DFT results

[r2SCAN] Y2Pt3Al5 [Ibam, orthorhombic]: unit cell volume (40 atoms) = 734.4 Å³
[r2SCAN+D3] Ba2SmInSe5 [Cmc2_1, orthorhombic]: unit cell volume (Z = 4) = 1085 Å³, volume per atom = 30.15 Å³
[PET-OMat-S (machine-learned potential)] Th3Co3Sn2Pb [Amm2, orthorhombic]: unit-cell volume (18 atoms) = 389.2 Å³
[PET-OMAD-S (machine-learned potential)] InGa2AlP4 [P-4m2]: unit cell volume = 171.6 Å³, number of formula units Z = 1
[r2SCAN+U] Cs2FeF5 [P4/mmm, tetragonal]: unit cell volume = 175.3 Å³, number of atoms in the cell = 8, volume per atom = 21.91 Å³
[MS2] diamond-cubic Ge [Fd-3m]: volume of the conventional unit cell = 182.7 Å³, number of atoms in the cell = 8
[r2SCAN] La4Co2Ag [Cmcm, orthorhombic]: volume of the unit cell (Z = 4) = 743.7 Å³
[PET-MAD-S 1.6 (machine-learned potential)] SrZrV2O8 [P-3m1, trigonal]: cell volume V (12 atoms) = 188.4 Å³